α-BeSO₄ by AM05 → cell volume 146.1 Å³, number of atoms in the cell 12
Dy2RhAg (Fm-3m) by r2SCAN → cell volume 342.7 Å³, number of formula units Z 4
NdNi₂Sn₂ (P4/nmm) by PBE → cell volume (Z = 2) 200.8 Å³, volume per atom 20.08 Å³
VCu (P4/mmm) by PBEsol → cell volume (2 atoms) 24.35 Å³
Sr₂CuPtO₅ (Cmmm) by r2SCAN → cell volume (36 atoms) 470.2 Å³
Ti3MoAl8 (Imm2) by EAM (force field) → cell volume (24 atoms) 410.3 Å³
RuIrCu3Al5 (Cm) by HSE03 → cell volume 284.9 Å³, number of atoms in the cell 20, volume per atom 14.25 Å³
BaAlSi (P6̄m2) by r2SCAN → cell volume 83.72 Å³, number of formula units Z 1
Hf₃Mn₂Pd (P4/mmm) by r2SCAN → cell volume 98.10 Å³, number of formula units Z 1
CeCdAsO (P4/nmm) by r2SCAN → cell volume (8 atoms) 162.6 Å³
Hf₄Zr₃TiO₄ (Cm) by r2SCAN → cell volume (24 atoms) 363.6 Å³, volume per atom 15.15 Å³
Mg₂SnSiN₄ (Aem2) by MACE-MPA-0 (machine-learned potential) → cell volume (32 atoms) 403.9 Å³
Mg2CdZnO4 (P4/mmm) by PBEsol → cell volume 84.88 Å³, number of formula units Z 1
RbCsAg3AuSb2 (Cm) by r2SCAN+SOC → cell volume 601.8 Å³, number of formula units Z 2, volume per atom 37.61 Å³
Al₂GeSe (I4̄2d) by SevenNet-0 (machine-learned potential) → cell volume (16 atoms) 380.8 Å³, volume per atom 23.80 Å³
hcp Mg by r2SCAN → cell volume (2 atoms) 44.86 Å³
CsBH₂F₂ (P1) by r2SCAN → cell volume (Z = 2) 209.1 Å³
HgBe₃O₄ (Pna2₁) by r2SCAN+rVV10 → cell volume 341.8 Å³, number of atoms in the cell 32
Ni2AgPb (I4/mmm) by r2SCAN → cell volume 121.3 Å³, number of formula units Z 2, volume per atom 15.16 Å³
Y₃O₄Br (Cmcm) by r2SCAN → cell volume (Z = 4) 553.3 Å³
AgNi₂I₆ (P3̄1m) by r2SCAN+U+rVV10 → cell volume (9 atoms) 276.5 Å³
La₃SnO (Pm3̄m) by AM05 → cell volume (Z = 1) 126.7 Å³, volume per atom 25.34 Å³
CdHgC₄N₄Se₃S (P1) by r2SCAN → cell volume 313.8 Å³, number of formula units Z 1, volume per atom 22.41 Å³
BaPbTi2O6 (P4/mmm) by SevenNet-0 (machine-learned potential) → cell volume 128.3 Å³, number of formula units Z 1